Formula & Space group & System & Theory & Result & experiment \\
\hline
BaMg3Zn & P63/mmc & - & DFT-r2SCAN & E_above_hull 102 meV/atom; E$_{coh}$ per atom 1.75 eV atom⁻¹; electronic density of states at the Fermi level N(E$_{F}$) 0.68 per eV per atom; unrenormalised electronic heat capacity coefficient 8.00 mJ/(mol K²); mass density 3.29 g/cc & - \\
TiIrCo$_{4}$ & F-43m & -1.2% uniaxial strain along [001] & PBEsol+DMFT & γ$_{el}$ 85.80 mJ/(mol K²) & - \\
Ca$_{2}$Zn$_{2}$GeSi & P-6m2 & - & DFT-r2SCAN & E_above_hull 1 meV/atom; E$_{coh}$ per atom 3.19 eV atom⁻¹; electronic density of states at the Fermi level N(E$_{F}$) 0.12 per eV per atom; unrenormalised electronic heat capacity coefficient 1.62 mJ/(mol K²); mass density 4.04 g/cc & - \\
1H-CaAlSi & P-6m2 & - & DFT-r2SCAN & lattice vibrational entropy at 50 K 6.6 J/(mol K); lattice vibrational entropy at 100 K 25.5 J/(mol K); lattice vibrational entropy at 200 K 60.0 J/(mol K); lattice vibrational entropy at 298 K 85.2 J/(mol K); lattice vibrational entropy at 600 K 134.4 J/(mol K); lattice vibrational entropy at 1000 K 171.9 J/(mol K) & - \\
Li$_{5}$SnAs$_{3}$ & C2/c & - & DFT-r2SCAN & E_above_hull 9 meV/atom; E$_{coh}$ per atom 2.84 eV atom⁻¹; electronic density of states at the Fermi level N(E$_{F}$) 0.10 per eV per atom; unrenormalised electronic heat capacity coefficient 2.16 mJ/(mol K²); mass density 3.57 g/cc; formation energy with SOC -0.644 eV atom⁻¹ & - \\
In$_{3}$As$_{2}$N & I-4m2 & - & PET-OMAD-S (machine-learned potential) & lowest Γ-point phonon frequency excluding acoustic modes (imaginary reported as negative) 42.56 cm^-1; average linear thermal expansion coefficient at 300 K 6.498 ppm/°C; Grüneisen constant γ at 300 K 0.850; heat capacity at 300 K under constant pressure 138.12 J/(mol K); entropy at 298.15 K 207.42 J/(mol K) & - \\
PdSi$_{2}$ & I4/mcm & - & PBEsol+DMFT & γ$_{el}$ 2.523 mJ/(mol K²) & - \\
Mg$_{2}$RhAu$_{4}$ & I4/mmm & - & PBEsol+DMFT & γ$_{el}$ 5.537 mJ/(mol K²) & - \\
Ti$_{4}$MoCo & Cmmm & - & DFT-r2SCAN & E_above_hull 60 meV/atom; E$_{coh}$ per atom 4.97 eV atom⁻¹; electronic density of states at the Fermi level N(E$_{F}$) 0.59 per eV per atom; unrenormalised electronic heat capacity coefficient 8.40 mJ/(mol K²); mass density 6.14 g/cc & - \\
Lu$_{2}$Mo$_{2}$O$_{7}$ & I4$_{1}$/a & element: Lu & harmonic phonons (r2SCAN+U, with PBEsol+U's Born charges) & ω$_{upper}$/ω$_{lower}$ of the lowest-lying phonon gap (r2SCAN+U, 1 if none) 1.02; E$_{ZPE}$ (r²SCAN+U) 62.3 meV/atom; S$_{vib}$ (298 K, r2SCAN+U) 244 J/(mol K); r2SCAN+U harmonic constant-volume heat capacity at 298 K 214 J/(mol K); centroid of the Lu partial vibrational DOS (r2SCAN+U) 103 cm^-1; ⟨F⟩_Lu (r2SCAN+U) 166 N/m & - \\
tetrahedral lithium iron dioxide (LiFeO2) & - & - & r2SCAN+U & lattice vibrational entropy at 50 K 2.8 J/(mol K); lattice vibrational entropy at 100 K 13.2 J/(mol K); lattice vibrational entropy at 200 K 40.4 J/(mol K); lattice vibrational entropy at 298 K 66.4 J/(mol K); lattice vibrational entropy at 600 K 125.2 J/(mol K); lattice vibrational entropy at 1000 K 173.6 J/(mol K) & LiFeO2 (phase not stated): standard entropy 75.3 J/(mol K) (298 K) \\
CoPt$_{3}$ & C2/m & - & DFT-r2SCAN & E_above_hull 52 meV/atom; E$_{coh}$ per atom 5.52 eV atom⁻¹; electronic density of states at the Fermi level N(E$_{F}$) 0.97 per eV per atom; unrenormalised electronic heat capacity coefficient 9.12 mJ/(mol K²); mass density 18.48 g/cc; formation energy with SOC -0.072 eV atom⁻¹ & - \\
barium aluminum borate difluoride (BaAl(BO$_{3}$)F$_{2}$) & P-62c & - & DFT-r2SCAN & constant-volume heat capacity at 50 K 28.8 J/(mol K); constant-volume heat capacity at 100 K 63.2 J/(mol K); constant-volume heat capacity at 200 K 109.6 J/(mol K); constant-volume heat capacity at 298 K 137.6 J/(mol K); constant-volume heat capacity at 600 K 175.2 J/(mol K); constant-volume heat capacity at 1000 K 188.8 J/(mol K) & - \\
In$_{2}$Al$_{2}$AsSb$_{3}$ & P-4m2 & - & DFT-r2SCAN & lowest Γ-point phonon frequency excluding acoustic modes (imaginary reported as negative) 38.15 cm^-1; average linear thermal expansion coefficient at 300 K 5.223 ppm/°C; Grüneisen constant γ at 300 K 0.649; heat capacity at 300 K under constant pressure 187.76 J/(mol K); entropy at 298.15 K 293.84 J/(mol K) & - \\
HfNbCr$_{4}$ & F-43m & - & PBEsol+DMFT & γ$_{el}$ 10.494 mJ/(mol K²) & - \\
Fe$_{2}$Co$_{2}$Al$_{3}$Si & P4mm & - & PBEsol+DMFT & γ$_{el}$ 13.944 mJ/(mol K²) & - \\